First-principles data

rhombohedral Fe<sub>3</sub>Ni<sub>6</sub>S<sub>8</sub> (R3m, no. 160) / DFT-r2SCAN / unit-cell volume (hexagonal axes, 51 atoms): 784.4 Å³